{"compound": "CaAuAgIn", "space_group": "F-43m, #216", "method": "DFT-PBEsol", "unit cell volume [Å³]": 329.9, "number of atoms in the cell": 16}
{"compound": "Li7Sb", "space_group": "P-6m2, #187", "method": "r²SCAN+SOC", "volume of the unit cell (Z = 1) [Å³]": 152.6, "volume per atom [Å³]": 19.07}